At the revPBE+D3(BJ) level, CdTe shows a unit cell volume of 273.2 Å³, a number of formula units Z of 4 and a volume per atom of 34.15 Å³.
According to PET-OMat-S (machine-learned potential), Cd6S2SeTe3 (space group P3m1) has a unit cell volume (Z = 1) of 380.3 Å³.
At the DFT (LDA) level, MgV2S5O (space group #8) shows a unit cell volume of 327.3 Å³ and a number of atoms in the cell of 18.
At the DFT-r2SCAN level, GaP shows a unit cell volume of 162.1 Å³, a number of formula units Z of 4 and a volume per atom of 20.26 Å³.
At the DFT-PBE level, InTaO2S2 (space group #65) shows a unit cell volume (Z = 2) of 204.3 Å³ and a volume per atom of 17.03 Å³.
According to DFT-PBEsol, Cr3Si-type Mo3Pt has a unit cell volume of 121.4 Å³ and a number of formula units Z of 2.
According to SCAN+rVV10, KBO2 (space group I-42d) has a unit cell volume (Z = 4) of 158.8 Å³.
According to DFT-r2SCAN, CaHg2Al2 (space group #139) has a unit cell volume (Z = 2) of 220.9 Å³.
According to r2SCAN+D3(BJ), PtNiS4 (space group #2) has a unit cell volume (Z = 1) of 102.1 Å³ and a volume per atom of 17.02 Å³.
At the DFT-r2SCAN level, La2SeO (space group #123) shows a unit cell volume (4 atoms) of 93.90 Å³.
According to SevenNet-l3i5 (machine-learned potential), Ag4OF (space group #10) has a unit cell volume (Z = 1) of 91.66 Å³.
According to r2SCAN+U, AuV3O6 (space group Pm) has a unit cell volume of 235.0 Å³ and a number of atoms in the cell of 20.
At the DFT-r2SCAN level, ZrNiSb (space group #62) shows a unit cell volume of 213.6 Å³ and a number of atoms in the cell of 12.
According to DFT-r2SCAN, LiCaBi (space group P4/nmm) has a unit cell volume of 158.7 Å³ and a number of formula units Z of 2.
According to r2SCAN+rVV10, Ti(HPO3)2 (space group P-3m1) has a unit cell volume of 124.5 Å³ and a number of atoms in the cell of 11.
At the PBEsol+D3 level, CaGaSiH (space group #156) shows a unit cell volume of 65.12 Å³ and a number of formula units Z of 1.